| compound | symmetry | functional | result |
|---|---|---|---|
| DyPd₂Ge | Pnma | r2SCAN | size of the Ge NMR quadrupolar coupling C$_Q$ 24.9 MHz; frequency of the uppermost Ge NQR line 3.98 MHz |
| tetragonal Sr$_2$Ni$_4$InSn$_3$ | P$\bar{4}$m2 | r2SCAN | size of the In NMR quadrupolar coupling C$_Q$ 54.1 MHz; frequency of the uppermost In NQR line 9.02 MHz |
| monoclinic C$_{14}$H$_{16}$MnN$_2$O$_6$ | P2$_1$/c | r2SCAN+rVV10 | size of the Mn NMR quadrupolar coupling C$_Q$ 8.01 MHz; frequency of the uppermost Mn NQR line 2.18 MHz |
| monoclinic BaOsO$_4$Br | C2/m | r2SCAN+rVV10 | size of the Br NMR quadrupolar coupling C$_Q$ 104 MHz; frequency of the uppermost Br NQR line 51.9 MHz |
| tetragonal Sr$_2$Au$_7$Bi | P$\bar{4}$m2 | r2SCAN | size of the Bi NMR quadrupolar coupling C$_Q$ 368 MHz; frequency of the uppermost Bi NQR line 61.3 MHz |
| NaBa4B10O18ClF2 | P21/c | r2SCAN | size of the Cl NMR quadrupolar coupling C$_Q$ 8.24 MHz; frequency of the uppermost Cl NQR line 4.12 MHz; F-site V$_{zz}$ 1.77 ×10²¹ V/m²; η$_Q$(F) 0.90 |
| orthorhombic La$_3$ScGe$_2$ | Immm | r2SCAN | size of the Ge NMR quadrupolar coupling C$_Q$ 19.5 MHz; frequency of the uppermost Ge NQR line 3.25 MHz |
| cubic V$_6$PdSn | Pm$\bar{3}$ | r2SCAN | size of the Pd NMR quadrupolar coupling C$_Q$ 34.7 MHz; frequency of the uppermost Pd NQR line 10.4 MHz; Sn-site V$_{zz}$ 1.49 ×10²¹ V/m²; η$_Q$(Sn) 0.00 |
| monoclinic CsKCN$_2$ | Cm | r2SCAN | size of the K NMR quadrupolar coupling C$_Q$ 1.14 MHz; frequency of the uppermost K NQR line 0.634 MHz; C-site V$_{zz}$ -3.82 ×10²¹ V/m²; η$_Q$(C) 0.02 |
| Cs2VH4F10 | P21/c | r2SCAN+U | size of the V NMR quadrupolar coupling C$_Q$ 9.20 MHz; frequency of the uppermost V NQR line 1.97 MHz |
| monoclinic ScZr$_4$Ti | C2/c | r2SCAN | size of the Ti NMR quadrupolar coupling C$_Q$ 26.2 MHz; frequency of the uppermost Ti NQR line 5.58 MHz |
| orthorhombic Zr$_2$AlSi$_2$ | Immm | r2SCAN | size of the Al NMR quadrupolar coupling C$_Q$ 5.88 MHz; frequency of the uppermost Al NQR line 1.62 MHz; Si-site V$_{zz}$ 2.59 ×10²¹ V/m²; η$_Q$(Si) 0.93 |
| Mo(SO4)2 | P-1 | r2SCAN+U+rVV10 | size of the S NMR quadrupolar coupling C$_Q$ 9.32 MHz; frequency of the uppermost S NQR line 4.75 MHz |
| hexagonal TiH$_2$Br$_3$ | P6$_3$/mmc | r2SCAN+U+rVV10 | size of the H NMR quadrupolar coupling C$_Q$ 0.225 MHz; frequency of the uppermost H NQR line 0.169 MHz; Br-site V$_{zz}$ -16.2 ×10²¹ V/m²; η$_Q$(Br) 0.44; size of the Br NMR quadrupolar coupling C$_Q$ 121 MHz; frequency of the uppermost Br NQR line 62.6 MHz |
| tetragonal Sr$_2$Rh$_4$GaGe$_3$ | P$\bar{4}$m2 | r2SCAN | size of the Ga NMR quadrupolar coupling C$_Q$ 7.87 MHz; frequency of the uppermost Ga NQR line 3.93 MHz |
| beta-BaZr(PO$_4$)$_2$ | - | r2SCAN | size of the Zr NMR quadrupolar coupling C$_Q$ 17.5 MHz; frequency of the uppermost Zr NQR line 5.24 MHz; P-site V$_{zz}$ -3.44 ×10²¹ V/m²; η$_Q$(P) 0.00 |